Computed values

RuPdGeSi (space group Pmn2_1, no. 31) by PET-OMat-S (machine-learned potential) => volume of the unit cell 119.3 Å³, number of formula units Z 2
RbZnPO4 (space group P21) by DFT (r2SCAN) => volume of the unit cell (Z = 4) 428.4 Å³, volume per atom 15.30 Å³
IrNi6Fe2 (space group C2/m, no. 12) by DFT (r2SCAN) => cell volume V (18 atoms) 204.3 Å³, volume per atom 11.35 Å³
Ru4OsCrV6 (space group Immm, no. 71) by hybrid DFT (HSE06) => unit cell volume (Z = 2) 310.5 Å³, volume per atom 12.94 Å³
Si3PCl (space group Pmn2_1, no. 31) by r2SCAN+rVV10 => conventional cell volume (10 atoms) 220.4 Å³
Cu3Ac3Sb4 (space group I-43d, no. 220) by DFT (r2SCAN) => unit cell volume 1047 Å³, number of formula units Z 4
MgZnSeS (space group I41md) by DFT (r2SCAN) => volume of the conventional unit cell 293.1 Å³, number of formula units Z 4, volume per atom 18.32 Å³
SiGe5C4 (space group Cm, no. 8) by DFT (PBE) => unit cell volume 277.0 Å³, number of formula units Z 2, volume per atom 13.85 Å³